K<sub>4</sub>CoO<sub>4</sub> [P4<sub>2</sub>/nmc] by r2SCAN+U => m<sub>e</sub>* (DOS) 26 m_e, 300 K effective density of conduction-band states N<sub>C</sub> 3.3e+21 cm⁻³, energy separation to the next conduction band of the same spin 0.00 eV, m<sub>h</sub> 28 m_e, hole DOS effective mass 23 m_e, valence band effective density of states N<sub>v</sub> at 300 K 2.8e+21 cm⁻³
KEu<sub>2</sub>I<sub>5</sub> [P2<sub>1</sub>/c] by r2SCAN+rVV10 => m<sub>e</sub>* (DOS) 0.96 m_e, 300 K effective density of conduction-band states N<sub>C</sub> 2.4e+19 cm⁻³, energy separation to the next conduction band of the same spin 0.01 eV, absolute energy difference between the majority- and minority-spin conduction band edges 0.42 eV, hole DOS effective mass 33 m_e, valence band effective density of states N<sub>v</sub> at 300 K 4.8e+21 cm⁻³
Na2MnNpSe4 [P2/m] by r2SCAN meta-GGA => m<sub>e</sub>* (DOS) 8.0 m_e, 300 K effective density of conduction-band states N<sub>C</sub> 5.7e+20 cm⁻³, energy separation to the next conduction band of the same spin 0.02 eV, m<sub>h</sub> 1.5 m_e, hole DOS effective mass 2.7 m_e, valence band effective density of states N<sub>v</sub> at 300 K 1.1e+20 cm⁻³
C<sub>4</sub>H<sub>16</sub>Br<sub>3</sub>CeO<sub>4</sub> [P-1] by r2SCAN+rVV10 => m<sub>e</sub>* (DOS) 21 m_e, 300 K effective density of conduction-band states N<sub>C</sub> 2.4e+21 cm⁻³, energy separation to the next conduction band of the same spin 0.00 eV, absolute energy difference between the majority- and minority-spin conduction band edges 0.88 eV, hole DOS effective mass 21 m_e, valence band effective density of states N<sub>v</sub> at 300 K 2.5e+21 cm⁻³
Pb<sub>3</sub>(IO<sub>3</sub>)<sub>2</sub>Cl<sub>4</sub> [C2/c] by r2SCAN meta-GGA => m<sub>e</sub>* (DOS) 2.1 m_e, 300 K effective density of conduction-band states N<sub>C</sub> 7.6e+19 cm⁻³, ΔE to next CB 0.14 eV, m<sub>h</sub> 3.1 m_e, hole DOS effective mass 4.5 m_e, valence band effective density of states N<sub>v</sub> at 300 K 2.4e+20 cm⁻³
K<sub>3</sub>Sc<sub>2</sub>AlSe<sub>6</sub> [C2/m] by r2SCAN+rVV10 => m<sub>e</sub>* (DOS) 2.2 m_e, 300 K effective density of conduction-band states N<sub>C</sub> 8e+19 cm⁻³, ΔE to next CB 0.50 eV, m<sub>h</sub> 0.77 m_e, hole DOS effective mass 1.3 m_e, valence band effective density of states N<sub>v</sub> at 300 K 3.7e+19 cm⁻³
Mg2(Se2O5)(SeO3) [P-1] by r2SCAN meta-GGA => m<sub>e</sub>* (DOS) 4.9 m_e, 300 K effective density of conduction-band states N<sub>C</sub> 2.7e+20 cm⁻³, ΔE to next CB 0.13 eV, m<sub>h</sub> 6.3 m_e, hole DOS effective mass 7.4 m_e, valence band effective density of states N<sub>v</sub> at 300 K 5e+20 cm⁻³
K<sub>2</sub>AgBi [Cmcm] by r2SCAN+rVV10 => m<sub>e</sub>* (DOS) 0.24 m_e, 300 K effective density of conduction-band states N<sub>C</sub> 2.9e+18 cm⁻³, ΔE to next CB 0.13 eV, m<sub>h</sub> 1.9 m_e, hole DOS effective mass 2.0 m_e, valence band effective density of states N<sub>v</sub> at 300 K 7e+19 cm⁻³
Ba<sub>3</sub>ZnTa<sub>2</sub>O<sub>9</sub> [P-3m1] by r2SCAN meta-GGA => m<sub>e</sub>* (DOS) 1.0 m_e, 300 K effective density of conduction-band states N<sub>C</sub> 2.5e+19 cm⁻³, ΔE to next CB 0.12 eV, m<sub>h</sub> 2.0 m_e, hole DOS effective mass 8.1 m_e, valence band effective density of states N<sub>v</sub> at 300 K 5.8e+20 cm⁻³
MnSiO<sub>3</sub> [I4<sub>1</sub>/a] by r2SCAN+U => m<sub>e</sub>* (DOS) 0.29 m_e, 300 K effective density of conduction-band states N<sub>C</sub> 4e+18 cm⁻³, energy separation to the next conduction band of the same spin 0.69 eV, absolute energy difference between the majority- and minority-spin conduction band edges 0.04 eV, m<sub>h</sub> 41 m_e, hole DOS effective mass 8.5 m_e
BaLaCuSe<sub>3</sub> [Cmcm] by r2SCAN+rVV10 => m<sub>e</sub>* (DOS) 0.68 m_e, 300 K effective density of conduction-band states N<sub>C</sub> 1.4e+19 cm⁻³, ΔE to next CB 0.44 eV, m<sub>h</sub> 1.2 m_e, hole DOS effective mass 1.3 m_e, valence band effective density of states N<sub>v</sub> at 300 K 3.6e+19 cm⁻³
Zn2SiF8 [C2/m] by r2SCAN meta-GGA => m<sub>e</sub>* (DOS) 0.53 m_e, 300 K effective density of conduction-band states N<sub>C</sub> 9.6e+18 cm⁻³, ΔE to next CB 2.85 eV, m<sub>h</sub> 3.3 m_e, hole DOS effective mass 17 m_e, valence band effective density of states N<sub>v</sub> at 300 K 1.7e+21 cm⁻³
SrNi<sub>2</sub>F<sub>8</sub> [C2] by r2SCAN+U => m<sub>e</sub>* (DOS) 5.1 m_e, 300 K effective density of conduction-band states N<sub>C</sub> 2.9e+20 cm⁻³, energy separation to the next conduction band of the same spin 0.27 eV, absolute energy difference between the majority- and minority-spin conduction band edges 1.51 eV, m<sub>h</sub> 3.4 m_e, hole DOS effective mass 2.5 m_e
Zn<sub>3</sub>Fe<sub>2</sub>Al<sub>4</sub>O<sub>12</sub> [C2/m] by r2SCAN+U => m<sub>e</sub>* (DOS) 8.7 m_e, 300 K effective density of conduction-band states N<sub>C</sub> 6.4e+20 cm⁻³, energy separation to the next conduction band of the same spin 0.11 eV, m<sub>h</sub> 9.6 m_e, hole DOS effective mass 9.1 m_e, valence band effective density of states N<sub>v</sub> at 300 K 6.9e+20 cm⁻³
Ca<sub>3</sub>Co<sub>2</sub>Si<sub>4</sub>O<sub>14</sub> [C2/c] by r2SCAN+U => m<sub>e</sub>* (DOS) 6.8 m_e, 300 K effective density of conduction-band states N<sub>C</sub> 4.4e+20 cm⁻³, energy separation to the next conduction band of the same spin 0.18 eV, absolute energy difference between the majority- and minority-spin conduction band edges 0.14 eV, m<sub>h</sub> 6.5 m_e, hole DOS effective mass 6.2 m_e
KPH<sub>4</sub> [Cmcm] by r2SCAN meta-GGA => m<sub>e</sub>* (DOS) 1.5 m_e, 300 K effective density of conduction-band states N<sub>C</sub> 4.5e+19 cm⁻³, ΔE to next CB 0.50 eV, m<sub>h</sub> 0.98 m_e, hole DOS effective mass 1.3 m_e, valence band effective density of states N<sub>v</sub> at 300 K 3.6e+19 cm⁻³
AgCu<sub>2</sub>NbSe<sub>4</sub> [P-42m] by r2SCAN+rVV10 => m<sub>e</sub>* (DOS) 1.1 m_e, 300 K effective density of conduction-band states N<sub>C</sub> 3e+19 cm⁻³, ΔE to next CB 0.61 eV, m<sub>h</sub> 0.78 m_e, hole DOS effective mass 1.4 m_e, valence band effective density of states N<sub>v</sub> at 300 K 4.2e+19 cm⁻³
C<sub>24</sub>H<sub>32</sub>CoN<sub>10</sub>O<sub>10</sub> [P-1] by r2SCAN+rVV10 => m<sub>e</sub>* (DOS) 12 m_e, 300 K effective density of conduction-band states N<sub>C</sub> 1e+21 cm⁻³, energy separation to the next conduction band of the same spin 0.24 eV, absolute energy difference between the majority- and minority-spin conduction band edges 0.24 eV, hole DOS effective mass 11 m_e, valence band effective density of states N<sub>v</sub> at 300 K 8.9e+20 cm⁻³
LaLuO<sub>3</sub> [R-3c] by r2SCAN meta-GGA => m<sub>e</sub>* (DOS) 17 m_e, 300 K effective density of conduction-band states N<sub>C</sub> 1.8e+21 cm⁻³, ΔE to next CB 0.03 eV, m<sub>h</sub> 1.2 m_e, hole DOS effective mass 1.1 m_e, valence band effective density of states N<sub>v</sub> at 300 K 3e+19 cm⁻³
C<sub>16</sub>H<sub>12</sub>N<sub>8</sub>S<sub>2</sub> [P-1] by r2SCAN+rVV10 => m<sub>e</sub>* (DOS) 8.8 m_e, 300 K effective density of conduction-band states N<sub>C</sub> 6.6e+20 cm⁻³, ΔE to next CB 0.78 eV, m<sub>h</sub> 7.9 m_e, hole DOS effective mass 8.3 m_e, valence band effective density of states N<sub>v</sub> at 300 K 6e+20 cm⁻³
C<sub>32</sub>H<sub>36</sub>Al<sub>2</sub>Cl<sub>2</sub>CrN<sub>2</sub>S<sub>2</sub> [P-1] by r2SCAN+rVV10 => m<sub>e</sub>* (DOS) 7.7 m_e, 300 K effective density of conduction-band states N<sub>C</sub> 5.4e+20 cm⁻³, energy separation to the next conduction band of the same spin 0.81 eV, absolute energy difference between the majority- and minority-spin conduction band edges 0.73 eV, m<sub>h</sub> 12 m_e, hole DOS effective mass 6.4 m_e
KVBr2F4 [C2/m] by r2SCAN+rVV10 => m<sub>e</sub>* (DOS) 15 m_e, 300 K effective density of conduction-band states N<sub>C</sub> 1.4e+21 cm⁻³, ΔE to next CB 0.01 eV, m<sub>h</sub> 4.0 m_e, hole DOS effective mass 8.5 m_e, valence band effective density of states N<sub>v</sub> at 300 K 6.3e+20 cm⁻³
C<sub>18</sub>H<sub>16</sub>O<sub>3</sub> [P-1] by r2SCAN+rVV10 => m<sub>e</sub>* (DOS) 10 m_e, 300 K effective density of conduction-band states N<sub>C</sub> 8.2e+20 cm⁻³, ΔE to next CB 0.00 eV, m<sub>h</sub> 33 m_e, hole DOS effective mass 15 m_e, valence band effective density of states N<sub>v</sub> at 300 K 1.4e+21 cm⁻³
Co<sub>2</sub>FeF<sub>6</sub> [C2/m] by r2SCAN+U => m<sub>e</sub>* (DOS) 18 m_e, 300 K effective density of conduction-band states N<sub>C</sub> 1.9e+21 cm⁻³, energy separation to the next conduction band of the same spin 0.00 eV, absolute energy difference between the majority- and minority-spin conduction band edges 0.29 eV, m<sub>h</sub> 27 m_e, hole DOS effective mass 16 m_e